Compound  Space group  Theory  Result
orthorhombic Sn4Cu4Y3  Immm, No. 71  r²SCAN  cell volume V (Z = 2) 452.3 Å³; volume per atom 20.56 Å³
orthorhombic Co2NiSi2  Pmma, No. 51  PET-OMat-S (machine-learned potential)  cell volume V (Z = 2) 116.0 Å³
orthorhombic GaInPAs  Pmm2, No. 25  AM05  cell volume V 97.50 Å³; number of formula units Z 1
rhombohedral InBP2  R3m, No. 160  PET-OMat-S (machine-learned potential)  cell volume V (hexagonal axes, Z = 6) 437.6 Å³; volume per atom 18.23 Å³